BiSiTe3 in P-31m by HSE06 + SOC => intrinsic a-axis thermopower at 300 K -412 μV K⁻¹, intrinsic a-axis thermopower at 600 K -240 μV K⁻¹, intrinsic a-axis thermopower at 900 K -153 μV K⁻¹, c-axis Seebeck coefficient αc (undoped, T = 300 K) 258 μV K⁻¹, c-axis Seebeck coefficient αc (undoped, T = 600 K) 212 μV K⁻¹, c-axis Seebeck coefficient αc (undoped, T = 900 K) 206 μV K⁻¹
BeSnAsP in I212121 by HSE06 + SOC => intrinsic a-axis thermopower at 900 K -100 μV K⁻¹, intrinsic b-axis thermopower at 900 K -157 μV K⁻¹, c-axis Seebeck coefficient αc (undoped, T = 900 K) 559 μV K⁻¹
monoclinic PdTa₂Se₂S₄ in C2/m, monoclinic by r2SCAN + SOC (remark: The undoped crystal's own electrons and holes change the coefficient by 10 μV/K or more up to 10²⁰ per cm³ at 300 K, up to 10²⁰ at 600 K and up to 10²¹ at 900 K, and the second set's often at heavier doping and lower temperature too. Those values, of which some even have their sign reversed, hang on the overlap, and on giving electrons and holes the same relaxation time. r2SCAN can close a real gap. HSE06 gives these bands no gap) => thermoelectric power of the undoped crystal along its least conducting principal axis at 300 K -43 μV K⁻¹, thermoelectric power of the undoped crystal along its least conducting principal axis at 600 K -74 μV K⁻¹, thermoelectric power of the undoped crystal along its least conducting principal axis at 900 K -93 μV K⁻¹
Ba3Rh(CN)3 in P63/m by r2SCAN + SOC (remark: The undoped crystal's own electrons and holes change the coefficient by 10 μV/K or more up to 10¹⁹ per cm³ at 600 K and up to 10²⁰ at 900 K, and the second set's often at heavier doping and lower temperature too. Those values, of which some even have their sign reversed, hang on the gap, and on giving electrons and holes the same relaxation time. r2SCAN usually makes a gap too narrow. HSE06 gives these bands a gap of 0.97 eV) => intrinsic a-axis thermopower at 300 K -646 μV K⁻¹, intrinsic a-axis thermopower at 600 K -388 μV K⁻¹, intrinsic a-axis thermopower at 900 K -301 μV K⁻¹, c-axis Seebeck coefficient αc (undoped, T = 300 K) 380 μV K⁻¹, c-axis Seebeck coefficient αc (undoped, T = 600 K) 256 μV K⁻¹, c-axis Seebeck coefficient αc (undoped, T = 900 K) 193 μV K⁻¹
orthorhombic MgCaSrSbP in Cmc2₁, orthorhombic by r2SCAN + SOC (remark: The undoped crystal's own electrons and holes change the coefficient by 10 μV/K or more up to 10¹⁸ per cm³ at 900 K, and the second set's often at heavier doping and lower temperature too. Those values hang on the gap, and on giving electrons and holes the same relaxation time. r2SCAN usually makes a gap too narrow. HSE06 gives these bands a gap of 1.39 eV) => intrinsic a-axis thermopower at 600 K -297 μV K⁻¹, intrinsic a-axis thermopower at 900 K -205 μV K⁻¹, intrinsic b-axis thermopower at 600 K -490 μV K⁻¹, intrinsic b-axis thermopower at 900 K -353 μV K⁻¹, c-axis Seebeck coefficient αc (undoped, T = 600 K) -252 μV K⁻¹, c-axis Seebeck coefficient αc (undoped, T = 900 K) -195 μV K⁻¹
monoclinic SnBiAgS₃ in P2₁/m, monoclinic by HSE06 + SOC => Seebeck coefficient S of the undoped material at 900 K -62 μV K⁻¹
As2Se3 in P-3m1 by r2SCAN + SOC (remark: The undoped crystal's own electrons and holes change the coefficient by 10 μV/K or more up to 10¹⁸ per cm³ at 600 K and up to 10¹⁹ at 900 K, and the second set's often at heavier doping and lower temperature too. Those values, of which some even have their sign reversed, hang on the gap, and on giving electrons and holes the same relaxation time. r2SCAN usually makes a gap too narrow. HSE06 gives these bands a gap of 0.83 eV) => Seebeck coefficient S of the undoped material at 600 K -187 μV K⁻¹, Seebeck coefficient S of the undoped material at 900 K -110 μV K⁻¹
stannite HgCu₂SiTe₄ by r2SCAN + SOC (remark: The undoped crystal's own electrons and holes change the coefficient by 10 μV/K or more up to 10¹⁸ per cm³ at 300 K, up to 10¹⁹ at 600 K and up to 10²⁰ at 900 K, and the second set's often at heavier doping and lower temperature too. Those values, of which some even have their sign reversed, hang on the gap, and on giving electrons and holes the same relaxation time. r2SCAN usually makes a gap too narrow. HSE06 gives these bands a gap of 0.65 eV) => Seebeck coefficient S of the undoped material at 300 K -151 μV K⁻¹, Seebeck coefficient S of the undoped material at 600 K -107 μV K⁻¹, Seebeck coefficient S of the undoped material at 900 K -90 μV K⁻¹
Mo2Se3S in P-6m2 by r2SCAN + SOC (remark: The undoped crystal's own electrons and holes change the coefficient by 10 μV/K or more up to 10¹⁹ per cm³ at 600 K and up to 10¹⁹ at 900 K, and the second set's often at heavier doping and lower temperature too. Those values, of which some even have their sign reversed, hang on the gap, and on giving electrons and holes the same relaxation time. r2SCAN usually makes a gap too narrow) => Seebeck coefficient S of the undoped material at 300 K -207 μV K⁻¹, Seebeck coefficient S of the undoped material at 600 K -93 μV K⁻¹, Seebeck coefficient S of the undoped material at 900 K -41 μV K⁻¹
monoclinic La₃Si₃Cl₂ in C2/m, monoclinic by r2SCAN + SOC (remark: The undoped crystal's own electrons and holes change the coefficient by 10 μV/K or more up to 10²¹ per cm³ at 300 K, up to 10²¹ at 600 K and up to 10²¹ at 900 K, and the second set's often at heavier doping and lower temperature too. Those values, of which some even have their sign reversed, hang on the overlap, and on giving electrons and holes the same relaxation time. r2SCAN can close a real gap. HSE06 gives these bands no gap) => Seebeck coefficient S of the undoped material at 300 K -6 μV K⁻¹, Seebeck coefficient S of the undoped material at 600 K -17 μV K⁻¹, Seebeck coefficient S of the undoped material at 900 K -29 μV K⁻¹
orthorhombic CdYb₂Sb₂ in Cmc2₁, orthorhombic by r2SCAN + SOC (remark: The undoped crystal's own electrons and holes change the coefficient by 10 μV/K or more up to 10²¹ per cm³ at 300 K, up to 10²¹ at 600 K and up to 10²¹ at 900 K, and the second set's often at heavier doping and lower temperature too. Those values, of which some even have their sign reversed, hang on the overlap, and on giving electrons and holes the same relaxation time. r2SCAN can close a real gap. HSE06 gives these bands no gap; The holes are so heavy that they may hop rather than move in bands, which the calculation assumes) => intrinsic a-axis thermopower at 300 K -80 μV K⁻¹, intrinsic a-axis thermopower at 600 K -67 μV K⁻¹, intrinsic a-axis thermopower at 900 K -59 μV K⁻¹, intrinsic b-axis thermopower at 300 K 7 μV K⁻¹, intrinsic b-axis thermopower at 600 K -81 μV K⁻¹, intrinsic b-axis thermopower at 900 K -142 μV K⁻¹
orthorhombic Cd₃HgS₄ in Pmn2₁, orthorhombic by r2SCAN + SOC => Seebeck coefficient S of the undoped material at 900 K -488 μV K⁻¹
monoclinic BiAg₂LaS₄ in P2/m, monoclinic by r2SCAN + SOC (remark: The undoped crystal's own electrons and holes change the coefficient by 10 μV/K or more up to 10¹⁹ per cm³ at 900 K, and the second set's often at heavier doping and lower temperature too. Those values hang on the gap, and on giving electrons and holes the same relaxation time. r2SCAN usually makes a gap too narrow. HSE06 gives these bands a gap of 1.05 eV) => Seebeck coefficient S of the undoped material at 600 K 79 μV K⁻¹, Seebeck coefficient S of the undoped material at 900 K 34 μV K⁻¹
tetradymite-type Sb₂Te₂Se in R-3m, rhombohedral by HSE06 + SOC => intrinsic a-axis thermopower at 600 K -53 μV K⁻¹, c-axis Seebeck coefficient αc (undoped, T = 600 K) 138 μV K⁻¹, c-axis Seebeck coefficient αc (undoped, T = 900 K) 198 μV K⁻¹
orthorhombic IrScSi in Pnma, orthorhombic by HSE06 + SOC => intrinsic a-axis thermopower at 300 K -53 μV K⁻¹, intrinsic a-axis thermopower at 600 K -90 μV K⁻¹, intrinsic a-axis thermopower at 900 K -117 μV K⁻¹, intrinsic b-axis thermopower at 300 K -29 μV K⁻¹, intrinsic b-axis thermopower at 600 K -42 μV K⁻¹, intrinsic b-axis thermopower at 900 K -44 μV K⁻¹
hexagonal Te₂Se in P6₃mc, hexagonal by r2SCAN + SOC (remark: The undoped crystal's own electrons and holes change the coefficient by 10 μV/K or more up to 10¹⁹ per cm³ at 600 K and up to 10²⁰ at 900 K, and the second set's often at heavier doping and lower temperature too. Those values, of which some even have their sign reversed, hang on the gap, and on giving electrons and holes the same relaxation time. r2SCAN usually makes a gap too narrow. HSE06 gives these bands a gap of 0.41 eV) => Seebeck coefficient S of the undoped material at 300 K -58 μV K⁻¹, Seebeck coefficient S of the undoped material at 600 K -41 μV K⁻¹, Seebeck coefficient S of the undoped material at 900 K -34 μV K⁻¹
NbSe2Br2 in P-1 by r2SCAN + SOC (remark: The undoped crystal's own electrons and holes change the coefficient by 10 μV/K or more up to 10¹⁸ per cm³ at 900 K, and the second set's often at heavier doping and lower temperature too. Those values hang on the gap, and on giving electrons and holes the same relaxation time. r2SCAN usually makes a gap too narrow. HSE06 gives these bands a gap of 1.84 eV) => Seebeck coefficient S of the undoped material at 600 K -300 μV K⁻¹, Seebeck coefficient S of the undoped material at 900 K -246 μV K⁻¹
LiAlSi in F-43m by HSE06 + SOC => Seebeck coefficient S of the undoped material at 300 K 30 μV K⁻¹, Seebeck coefficient S of the undoped material at 600 K 39 μV K⁻¹, Seebeck coefficient S of the undoped material at 900 K 39 μV K⁻¹
1T-zirconium(IV) selenide in P-3m1, trigonal by r2SCAN + SOC (remark: The undoped crystal's own electrons and holes change the coefficient by 10 μV/K or more up to 10¹⁹ per cm³ at 600 K and up to 10¹⁹ at 900 K, and the second set's often at heavier doping and lower temperature too. Those values hang on the gap, and on giving electrons and holes the same relaxation time. r2SCAN usually makes a gap too narrow. HSE06 gives these bands a gap of 0.80 eV) => Seebeck coefficient S of the undoped material at 300 K -4 μV K⁻¹, Seebeck coefficient S of the undoped material at 600 K -7 μV K⁻¹, Seebeck coefficient S of the undoped material at 900 K -12 μV K⁻¹